{"formula": "davemaoite (CaSiO3)", "sg": "Pm-3m", "case": "+2% [001] uniaxial strain, lateral dimensions fixed", "xc": "r2SCAN", "calculated lowest direct band-gap energy E_dir [eV]": 5.623}